Simulation summary

Compound, Symmetry, Functional, Result
cubic Ba2BiTaO6, Fm-3m, MACE-MPA-0 (machine-learned potential), volume of the conventional unit cell 659.4 Å³; number of atoms in the cell 40
O6Rb2TiU, No. 129, r2SCAN meta-GGA, unit cell volume 290.8 Å³; number of formula units Z 2
Cs2H4Pb, No. 139, PET-MAD-S 1.6+D3(BJ) (machine-learned potential), conventional cell volume (Z = 2) 318.5 Å³
Sc2Al, P63/mmc, revTPSS, volume of the unit cell (6 atoms) 125.6 Å³
InLaSn6, No. 123, r2SCAN meta-GGA, cell volume V 218.6 Å³; number of atoms in the cell 8; volume per atom 27.32 Å³
chalcocyanite (CuO4S), -, GGA-PBEsol, cell volume (24 atoms) 273.6 Å³
BaCa, No. 123, r2SCAN meta-GGA, cell volume V 109.2 Å³; number of atoms in the cell 2; volume per atom 54.62 Å³
C6H8N4O4, No. 9, r²SCAN+rVV10, unit cell volume (88 atoms) 763.8 Å³
NaS, No. 221, GGA-PBEsol, cell volume V (2 atoms) 37.67 Å³
CsK2S4Sb, No. 121, r²SCAN+rVV10, volume of the unit cell 549.8 Å³; number of formula units Z 2
NdO6RbTa2, No. 190, r2SCAN meta-GGA, conventional cell volume 271.0 Å³; number of atoms in the cell 20
Al2In3Sb6Ti, No. 25, SevenNet-0 (machine-learned potential), cell volume V (Z = 1) 401.9 Å³
Ag9AuBi2, No. 65, GGA-PBEsol, conventional cell volume (Z = 2) 447.4 Å³
CaSc2Se4, No. 10, r²SCAN+rVV10, unit cell volume 175.4 Å³; number of formula units Z 1
Bi4CdSr4Zn, No. 8, r2SCAN meta-GGA, cell volume V 698.6 Å³; number of atoms in the cell 20
LaPZn5, No. 123, HSE06 hybrid DFT, volume of the conventional unit cell (Z = 1) 144.6 Å³; volume per atom 20.66 Å³
HgZn2Te3, Imm2, Stillinger-Weber (force field), cell volume V (Z = 2) 360.7 Å³
B4MnTa, No. 47, GGA-PBE, volume of the unit cell (Z = 1) 51.51 Å³
B4Co2W, No. 71, DFT-LDA, cell volume (14 atoms) 111.1 Å³; volume per atom 7.938 Å³
Rh2W, No. 139, TM, unit cell volume (6 atoms) 86.64 Å³
Br2Cl2CuRb2, No. 64, r²SCAN+rVV10, volume of the unit cell (Z = 4) 823.5 Å³
AlCu, No. 166, MACE-MPA-0 (machine-learned potential), volume of the unit cell (hexagonal axes) 82.05 Å³; number of formula units Z 3; volume per atom 13.68 Å³
CaHN, No. 11, GGA-PBE, cell volume V (6 atoms) 69.42 Å³; volume per atom 11.57 Å³
Ga4PSb3, No. 215, GGA-PBEsol, unit cell volume 209.8 Å³; number of formula units Z 1